First-principles data

HSE06 hybrid DFT gives AuIn3Te5 [R3] a theoretical least direct gap of 1.36 eV and a theoretical band gap with spin-orbit coupling of 1.16 eV. r2SCAN meta-GGA predicts that CaMo2B6 [Immm] has a width of hyperbolic range of 0.00 eV and a mean interband ε2 from 800 to 2500 nm of 27. r2SCAN meta-GGA gives CaCuAuSi2 [I-4m2] a reflectance (450 nm) of 41 %, a reflectance (550 nm) of 37 %, a reflectance (633 nm) of 36 % and a reflectance (650 nm) of 38 %. r²SCAN+rVV10 predicts that Y2Ag2TeSe3 [Cm] has an elastic constant (C11) of 105 GPa, an elastic constant (C12) of 24.7 GPa, an elastic constant (C13) of 46.8 GPa, an elastic constant (C22) of 110 GPa, an elastic constant (C23) of 40.7 GPa and an elastic constant (C33) of 78.9 GPa. HSE06 hybrid DFT predicts that Ba2As [I4/mmm] (+3% (100) biaxial strain) has a lowest optical phonon at the zone centre (negative if imaginary) of -49.91 cm⁻¹. r2SCAN meta-GGA predicts that Ni2RhSb [P4/mmm] has a resistivity times mean free path along worst axis of 23.3 ×10⁻¹⁶ Ω m². r2SCAN meta-GGA predicts that Li3Y2ScS6 [C2/m] has an electron mass (along b) of 0.50 m_e, an electron mass (at 4° from the normal to the bc plane) of 0.55 m_e and an electron mass (at 4° from c) of 0.69 m_e. PET-OMat-S (machine-learned potential) predicts that WAu4 [R-3m] has an elastic constant C44 of 16.98 GPa, a Poisson's ratio (Hill average) of 0.462, a longitudinal speed of sound in a polycrystal of 3.052 km/s, a transverse speed of sound in a polycrystal of 0.807 km/s and an elastic Debye temperature of 105.8 K. HSE06 hybrid DFT predicts that Rb2Ag2NpSe4 [C2/m] has a theoretical least direct gap of 1.55 eV. r²SCAN+rVV10 predicts that Ba2PdBr6 [P21/c] has a formation energy of -1.8 eV/atom. r²SCAN+rVV10 predicts that SnH2F4 [Cc] has an energy above hull of 44 meV/atom, a cohesive energy of 3.64 eV/atom, a density of 3.58 g/cm³ and a formation energy with spin-orbit coupling of -1.961 eV/atom. WC predicts that the (100) surface of TaZn8 [I4/mmm] (8.2 Å film) (remark: doubtful: it includes the strain energy of another functional's geometry) has a surface energy of 1.5 J/m2. WC gives ZrNi2Si2 [I4/mmm] a density of states within about 0.2 eV of the Fermi level of 0.596 states/eV per atom. diffusion Monte Carlo on cohesion (with LDA's fixed nodes) gives Ba2P7Br [P2_1/m] a cohesive energy by diffusion Monte Carlo of 3.77 eV per atom. r²SCAN+U predicts that Ba2MnTaO6 [I4/mmm] (300 K) has a frequency below which heat is carried (50%) of 73 cm-1 and a frequency below which heat is carried (90%) of 276 cm-1. r²SCAN0+SOC predicts that BaPBiO6 [P312] (in the unit cell of BaVBiO6) has a theoretical band gap of 3.3 eV. r²SCAN+rVV10 predicts that cubic TaN(100) on orthorhombic BaTiO3(100) (remark: this method failed a lab check: work of separation) has a work of separation of 2.24 J/m². r2SCAN meta-GGA predicts that Cs2PbF2Cl2 [I4/mmm] has a mean electron effective mass of 0.58 m_e. r²SCAN+rVV10 predicts that P4/mmm TaRu(101) on P42/m PdS(001) (remark: this method failed a lab check: work of separation) has a work of separation of 3.41 J/m². r²SCAN+rVV10 with HSE06 band edges gives WTeSe on BiOBr (remark: this method failed a lab check: barrier for holes) a hole barrier from the lower sheet into the upper of -2.521 eV. r²SCAN+D3(BJ) gives a 2D sheet of Ta2Te2Se [C2/m] (2 monolayers) a cleavage energy of 0.5 J/m2. r2SCAN meta-GGA predicts that Ba2InO3F [P4/nmm] has a hole mass (in the ab plane) of 0.60 m_e. r²SCAN+rVV10 shifted to the HSE06 gap gives C8H28Cl8N4O2Sn [P-1] an onset of direct absorption at 1 per μm of 4.67 eV, a theoretical onset above band gap of 0.14 eV, an onset of direct absorption at 10 per μm of 4.91 eV, a direct absorption at 589 nm of 0.00 per μm and an efficiency of an ideal solar cell 0.5 μm thick by direct absorption of 0.0 %. r²SCAN + SOC predicts that hole-type charge carriers in monoclinic ZnSiO3 pyroxene has a Seebeck coefficient at 600 K (doping 1e+18 per cm³) of 814 μV/K, a Seebeck coefficient at 600 K (doping 1e+19 per cm³) of 615 μV/K, a Seebeck coefficient at 600 K (doping 1e+20 per cm³) of 418 μV/K and a Seebeck coefficient at 600 K (doping 1e+21 per cm³) of 227 μV/K. r2SCAN meta-GGA gives WAl2 [Cmcm] an interband ε2 (3 eV) of 18 and an interband ε2 (5 eV) of 14. DFT (PBEsol) gives Rb2Ba2BiSb [P-4m2] a formation energy of -0.7 eV/atom. r²SCAN+rVV10 with HSE06 band edges gives the Te vacancy in Cd4Te3Se [P-43m] (at the defect's most favorable μ limit) (remark: further charges may be stable) a formation energy with Fermi level in mid gap of 1.59 eV. r²SCAN+rVV10 gives Cu2HgSiTe2Se2 [Fmm2] an energy above hull of 37 meV/atom, a cohesive energy of 3.25 eV/atom, a density of 6.42 g/cm³ and a formation energy with spin-orbit coupling of -0.217 eV/atom. r2SCAN meta-GGA gives Hf3Rh4Ag [R-3m] a states at the Fermi level per eV per atom of its element (Hf 5d) of 0.53, a states at the Fermi level per eV per atom of its element (Rh 4d) of 0.56 and a states at the Fermi level per eV per atom of its element (Ag 4d) of 0.054. r²SCAN+rVV10 gives NbSe2 [P6_3/mmc] a mean Bader basin volume (Nb) of 13.7 Å³ and a mean Bader basin volume (Se) of 26.2 Å³. r²SCAN+D3(BJ) gives Ca2MnRe3O16 [Cm] a formation energy of -2.0 eV/atom. r2SCAN meta-GGA gives a dilute Sn solute in BaNi9As5 [P63/mmc] (remark: it replaces As) a heat of solution at saturation of 0.08 eV and a change of volume of 9.1 Å³ per solute atom.